DFT results

Q: What does r²SCAN+rVV10 give for orthorhombic La5SiBi2 [Pnma]?
A: The energy above hull (E_hull) is 0.0 meV per atom, the crystal binding energy relative to isolated atoms is 4.83 eV/atom, the DOS at the Fermi level is 0.64 per eV per atom, the Sommerfeld parameter γ from the bare DOS at EF is 12.08 mJ/(mol K²), the density ρ is 7.26 g/cm3 and the ΔEf with SOC is -0.931 eV/atom.

Task: estimate the r²SCAN, quasi-harmonic to first order, at constant pressure, with the electrons' part, if any result for tetragonal Be2SiO4 [I-42d].
Answer: Cp(300 K) from r2SCAN 96.6 J/(mol K)
Experiment gives Be2SiO4 (phenacite, R-3) a heat capacity of 22.84 cal/(mol K) (298 K).

Task: estimate the r²SCAN result for orthorhombic Zr2ScY [Amm2].
Answer: energy above hull (E_hull) 60 meV per atom, crystal binding energy relative to isolated atoms 4.83 eV/atom, DOS at the Fermi level 0.93 per eV per atom, Sommerfeld parameter γ from the bare DOS at EF 8.76 mJ/(mol K²) and density ρ 5.09 g/cm3

Task: estimate the r²SCAN+rVV10 result for monoclinic BiTe2 [C2/m].
Answer: entropy of lattice vibrations at 50 K 36.0 J/(mol K), entropy of lattice vibrations at 100 K 75.6 J/(mol K), entropy of lattice vibrations at 200 K 123.6 J/(mol K), entropy of lattice vibrations at 298 K 152.7 J/(mol K), entropy of lattice vibrations at 600 K 204.6 J/(mol K) and entropy of lattice vibrations at 1000 K 242.7 J/(mol K)

Task: estimate the PBEsol+DMFT result for NbMoS3Se [P1].
Answer: γ 6.282 mJ/(mol K²)

Task: estimate the PBEsol+DMFT result for the (100) surface of PdNi4 [C2/m] (10.8 Å film).
Answer: γ 141.25 mJ/(mol K²)

Task: estimate the PBEsol+DMFT result for rhombohedral PdCoN3 [R3c].
Answer: γ 5.650 mJ/(mol K²)

Q: What does r²SCAN give for TiMnIrGe [F-43m]?
A: The entropy of lattice vibrations at 50 K is 6.0 J/(mol K), the entropy of lattice vibrations at 100 K is 28.4 J/(mol K), the entropy of lattice vibrations at 200 K is 75.2 J/(mol K), the entropy of lattice vibrations at 298 K is 110.0 J/(mol K), the entropy of lattice vibrations at 600 K is 176.4 J/(mol K) and the entropy of lattice vibrations at 1000 K is 226.4 J/(mol K).